- Ag$_{3}$CuI$_{4}$ (space group P-43m), element: Ag: r2SCAN+rVV10, harmonic, at constant volume harmonic heat capacity at 298 K by r2SCAN 196.0 J/(mol K)
- ZnIn$_{2}$TeS$_{3}$ (space group P2/m): r2SCAN+rVV10 isochoric heat capacity (50 K) 56.7 J/(mol K), isochoric heat capacity (100 K) 107.8 J/(mol K), isochoric heat capacity (200 K) 149.8 J/(mol K), isochoric heat capacity (298 K) 162.4 J/(mol K), isochoric heat capacity (600 K) 171.5 J/(mol K), isochoric heat capacity (1000 K) 173.6 J/(mol K)
- Ta$_{4}$Mo$_{3}$Pt (space group Pmmm): DFT-r2SCAN energy above hull 20 meV/atom, cohesive energy 7.13 eV/atom, states at Fermi level 0.50 per eV per atom, unenhanced Sommerfeld coefficient 9.52 mJ/(mol K²), density 15.07 g/cm³, formation energy with spin-orbit coupling -0.339 eV/atom
- ScFe$_{2}$Si$_{2}$ (space group I4/mmm): PBEsol+DMFT at 600 K with a fixed double counting magnetic ions' share of the states at the poorer edge of the gap by DMFT, taken as 0 if there is no gap or a wide band sets it 0.00 %, electronic heat capacity coefficient by DMFT 61.0 mJ/(mol K²)